Computed values

According to DFT-r2SCAN, Ti6InAl5 (space group Immm) has a second-order elastic constant C11 of 181 GPa, a second-order elastic constant C12 of 73.3 GPa, a second-order elastic constant C13 of 87.9 GPa, a second-order elastic constant C22 of 178 GPa, a second-order elastic constant C23 of 69.6 GPa and a second-order elastic constant C33 of 176 GPa.

At the r2SCAN+rVV10 level, BiSb3S6 (space group P21/m) shows a second-order elastic constant C11 of 53.6 GPa, a second-order elastic constant C12 of 27.3 GPa, a second-order elastic constant C13 of 21.4 GPa, a second-order elastic constant C22 of 95.9 GPa, a second-order elastic constant C23 of 21.5 GPa and a second-order elastic constant C33 of 44.2 GPa.

At the DFT-r2SCAN level, Y₂MoO₁₀Se₂ (space group P-1) shows a second-order elastic constant C24 of -5.5 GPa, a second-order elastic constant C25 of 3.0 GPa, a second-order elastic constant C26 of 4.9 GPa, a second-order elastic constant C34 of 1.6 GPa, a second-order elastic constant C35 of -16.9 GPa and a second-order elastic constant C36 of 2.6 GPa.

At the DFT-r2SCAN level, AlCrTiC (space group P6₃mc) shows a second-order elastic constant C11 of 284 GPa, a second-order elastic constant C12 of 50.2 GPa, a second-order elastic constant C13 of 66.3 GPa, a second-order elastic constant C33 of 295 GPa and a second-order elastic constant C44 of 134 GPa.